Pb4HgSe2Te3 in I4mm was studied in GFN1-xTB (tight binding), where its unit cell volume (Z = 2) equals 560.0 Å³.
V5Hg3B in P6_3/mcm was studied in DFT (PBE), where its cell volume V (18 atoms) equals 279.7 Å³.
Si3CGe2 in I-4m2 was studied in PET-OMAD-S (machine-learned potential), where its unit cell volume (Z = 2) equals 203.1 Å³.
Within PET-MAD-S 1.6 (machine-learned potential), Y4CuAg2In in R-3m is found to have a unit cell volume (hexagonal axes, 24 atoms) of 570.8 Å³.
Within DFT (LDA), Ti2BiSb3 in Fmm2 is found to have a volume of the conventional unit cell (Z = 4) of 508.3 Å³.
Within DFT (r2SCAN), half-Heusler HfIrAs in F-43m is found to have a unit-cell volume of 226.8 Å³ and a number of formula units Z of 4.
Within DFT (r2SCAN), SrNiO2 in P212121 is found to have a unit cell volume (Z = 4) of 229.3 Å³.
Within DFT (r2SCAN), Sc3Cu2Cd in P4/mmm is found to have a unit cell volume (6 atoms) of 111.4 Å³ and a volume per atom of 18.56 Å³.
Mg2Pd2Si in Immm was studied in DFT (r2SCAN), where its cell volume V equals 169.6 Å³ and its number of atoms in the cell equals 10.
Ge2Sb2Se5 in P-3m1 was studied in r2SCAN+rVV10, where its unit cell volume equals 223.8 Å³ and its number of formula units Z equals 1.
Within DFT (r2SCAN), TiNi9Ge2 in P-3m1 is found to have a cell volume V (12 atoms) of 133.7 Å³ and a volume per atom of 11.14 Å³.
Within DFT (PBEsol), NdIrSi3 in I4mm is found to have a cell volume of 171.6 Å³ and a number of atoms in the cell of 10.
AlPN2 in P-4m2 was studied in PBE+D3(BJ), where its unit cell volume equals 86.78 Å³ and its number of atoms in the cell equals 8.
Within DFT (PBE), Zr2VCoH6 in Amm2 is found to have a unit-cell volume (Z = 2) of 167.8 Å³ and a volume per atom of 8.388 Å³.
AgInS2 in R-3m was studied in r2SCAN+rVV10, where its volume of the unit cell (hexagonal axes) equals 235.6 Å³, its number of atoms in the cell equals 12 and its volume per atom equals 19.63 Å³.
LaHgSi in I4_1md was studied in PET-OMAD-S (machine-learned potential), where its unit-cell volume (12 atoms) equals 286.9 Å³.